Simulation summary

r²SCAN gives Ca8PtIn2 [C2/m] a cell volume (Z = 2) of 693.9 Å³ and a volume per atom of 31.54 Å³.
r²SCAN predicts that Ta4CN [C2/m] has a cell volume (Z = 2) of 162.9 Å³.
MACE-MPA-0 (machine-learned potential) gives Hf3TiMo2Pt2 [I4mm] a cell volume of 281.9 Å³ and a number of formula units Z of 2.
WC gives PtSTe [F-43m] a cell volume (48 atoms) of 1180 Å³.
GGA-PBE predicts that RbMgP [P4/nmm] has a cell volume (Z = 2) of 164.3 Å³.
r²SCAN+rVV10 predicts that orthorhombic GeTe has a cell volume (Z = 4) of 213.7 Å³.
r²SCAN gives SrGa2B2O7 [Cmcm] a cell volume (48 atoms) of 559.2 Å³.
MACE-MPA-0 (machine-learned potential) gives Y2O2Se [I4/mmm] a cell volume (Z = 2) of 179.3 Å³.
r²SCAN gives La2Pt4Sn3Sb [P-4m2] a cell volume of 228.9 Å³ and a number of atoms in the cell of 10.
MACE-MPA-0+D3(BJ) (machine-learned potential) predicts that GeSiO4 [F-43m] has a cell volume of 457.5 Å³, a number of formula units Z of 4 and a volume per atom of 19.06 Å³.
r²SCAN gives YScZnIn [P-43m] a cell volume (16 atoms) of 360.4 Å³.
BEEF-vdW predicts that PdZr2 [I4/mcm] has a cell volume (Z = 4) of 246.2 Å³.
DFT-LDA predicts that GeSi5C5Sn [Cm] has a cell volume of 294.8 Å³, a number of atoms in the cell of 24 and a volume per atom of 12.29 Å³.
HISS predicts that Sc3C2 [R-3m] has a cell volume (hexagonal axes, Z = 3) of 254.2 Å³.
r²SCAN gives Cs4TiF10 [C2] a cell volume (30 atoms) of 644.4 Å³.
Stillinger-Weber (force field) gives Cd6Hg2SeSTe6 [R3m] a cell volume (hexagonal axes) of 1531 Å³, a number of formula units Z of 3 and a volume per atom of 31.89 Å³.